First-principles data

Within GFN1-xTB (tight binding), diamond cubic Sn ((001) biaxial strain, ε = -3%) is found to have a strain energy of 11.48 meV/atom and an average in-plane stress (σ$_{xx}$ + σ$_{yy}$)/2 (tensile > 0) of -1.742 GPa.
ScAlN2 (P4/nmm) (+2.4% biaxial strain in the (001) plane, other dimensions held) was studied in RPBE, where its strain energy equals 14.49 meV/atom and its average in-plane stress (σ$_{xx}$ + σ$_{yy}$)/2 (tensile > 0) equals 8.980 GPa.
Within PBE+D3(BJ), ordered Mg$_{0.5}$Zn$_{0.5}$O (P4/mmm, No. 123) (+4.5% [001]/[100] shear strain) is found to have a strain energy of 6.849 meV/atom and a shear stress τ of 5.275 GPa.
Within PBE, ordered AlSe$_{0.5}$S$_{0.5}$ (Pmn2$_1$, No. 31) (uniaxially strained by +0.5% along [001]) is found to have a strain energy of 0.069 meV/atom and a uniaxial stress (+ tensile, − compressive) of 0.192 GPa.
beta-SrCN$_2$ ((0001) biaxial strain, ε = -0.8%) was studied in PET-OMAD-S (machine-learned potential), where its strain energy equals 0.593 meV/atom and its average in-plane stress (σ$_{xx}$ + σ$_{yy}$)/2 (tensile > 0) equals -0.720 GPa.
Within PET-OMat-S+D3(BJ) (machine-learned potential), the zinc oxide ZnO (F-43m, No. 216) ((001) plane strained biaxially by +2.4%, remaining dimensions unchanged) is found to have a strain energy of 11.84 meV/atom and an average in-plane stress (σ$_{xx}$ + σ$_{yy}$)/2 (tensile > 0) of 6.180 GPa.
MgO (Fm-3m) (+2% biaxial strain in the (111) plane) was studied in PBEsol, where its strain energy equals 8.419 meV/atom and its average in-plane stress (σ$_{xx}$ + σ$_{yy}$)/2 (tensile > 0) equals 7.302 GPa.
In (I4/mmm, No. 139) (uniaxially strained by +1% along [100]) was studied in PET-OMAD-S (machine-learned potential) (remark: doubtful), where its strain energy equals -0.014 meV/atom and its uniaxial stress (+ tensile, − compressive) equals 0.084 GPa.
Within LAK, fluorite-type SrCl2 (Fm-3m) (+3% biaxial strain in the (001) plane) is found to have a strain energy of 12.32 meV/atom and an average in-plane stress (σ$_{xx}$ + σ$_{yy}$)/2 (tensile > 0) of 2.398 GPa.
aktashite (Cu$_6$Hg$_3$As$_4$S$_{12}$) (uniaxially strained by +1% along [0001]) was studied in PBE, where its strain energy equals 0.450 meV/atom and its uniaxial stress (+ tensile, − compressive) equals 0.752 GPa.
Within PET-OMAD-S+D3(BJ) (machine-learned potential), the indium aluminum oxide InAlO$_3$ (R3m, No. 160) ((0001) plane strained biaxially by -1.5%, remaining dimensions unchanged) is found to have a strain energy of 7.289 meV/atom and an average in-plane stress (σ$_{xx}$ + σ$_{yy}$)/2 (tensile > 0) of -7.504 GPa.
the yttrium gallium aluminum nitride YGa$_2$AlN$_4$ (Pm, No. 6) ((001) biaxial strain, ε = +0.8%) was studied in PBEsol, where its strain energy equals 1.091 meV/atom and its average in-plane stress (σ$_{xx}$ + σ$_{yy}$)/2 (tensile > 0) equals 2.020 GPa.
the indium aluminum nitride In$_2$AlN$_3$ (I-4m2, No. 119) (uniaxially strained by +2.4% along [001]) was studied in PBEsol, where its strain energy equals 2.576 meV/atom and its uniaxial stress (+ tensile, − compressive) equals 2.670 GPa.
ordered In$_{0.2}$Ga$_{0.8}$P$_{0.8}$Sb$_{0.2}$ (R3m, No. 160) (uniaxially strained by +0.5% along [0001]) was studied in PBEsol, where its strain energy equals 0.197 meV/atom and its uniaxial stress (+ tensile, − compressive) equals 0.659 GPa.
Within PET-MAD-S 1.6 (machine-learned potential), antifluorite Li2S (Fm-3m) (+1.5% biaxial strain in the (110) plane) is found to have a strain energy of 2.110 meV/atom and an average in-plane stress (σ$_{xx}$ + σ$_{yy}$)/2 (tensile > 0) of 1.416 GPa.
ordered Si$_{0.25}$Ge$_{0.75}$ (P-4m2, No. 115) ((001) biaxial strain, ε = +2.4%) was studied in Tersoff (force field), where its strain energy equals 11.61 meV/atom and its average in-plane stress (σ$_{xx}$ + σ$_{yy}$)/2 (tensile > 0) equals 3.423 GPa.
ordered Zr$_{0.5}$Ti$_{0.5}$O$_2$ (Cmmm, No. 65) ((100) biaxial strain, ε = -1.6%) was studied in PBEsol, where its strain energy equals 10.23 meV/atom and its average in-plane stress (σ$_{xx}$ + σ$_{yy}$)/2 (tensile > 0) equals -9.129 GPa.
Within PBE, Au (Fm-3m, No. 225) ((001) biaxial strain, ε = -1%) (remark: doubtful) is found to have a strain energy of 0.414 meV/atom.
Within PBE+D3, the aluminum antimonide AlSb (F-43m, No. 216) ((110) plane strained biaxially by +3%, remaining dimensions unchanged) is found to have a strain energy of 20.28 meV/atom and an average in-plane stress (σ$_{xx}$ + σ$_{yy}$)/2 (tensile > 0) of 3.417 GPa.
Within PBEsol, ordered W$_{0.5}$Mo$_{0.5}$O$_3$ (P4cc, No. 103) ((001) biaxial strain, ε = -2.4%) (remark: doubtful) is found to have a strain energy of 8.121 meV/atom.
wurtzite SiC ((0001) biaxial strain, ε = -0.75%) was studied in non-SCC DFTB (tight binding), where its strain energy equals 2.093 meV/atom and its average in-plane stress (σ$_{xx}$ + σ$_{yy}$)/2 (tensile > 0) equals -4.352 GPa.
Within PET-OMAD-S (machine-learned potential), NaZnSb (P4/nmm) (-2% biaxial strain in the (001) plane) is found to have a strain energy of 4.740 meV/atom and an average in-plane stress (σ$_{xx}$ + σ$_{yy}$)/2 (tensile > 0) of -1.683 GPa.
Within SevenNet-l3i5 (machine-learned potential), ordered HfSn$_{0.5}$Si$_{0.25}$Ge$_{0.25}$O$_4$ (P-4m2, No. 115) ([110] axis strained by +1.6%, remaining dimensions unchanged) is found to have a strain energy of 2.373 meV/atom and a uniaxial stress (+ tensile, − compressive) of 3.806 GPa.
Within PET-OMAD-S (machine-learned potential), NaCl-type HfC (uniaxially strained by +1.5% along [001]) is found to have a strain energy of 3.903 meV/atom and a uniaxial stress (+ tensile, − compressive) of 6.694 GPa.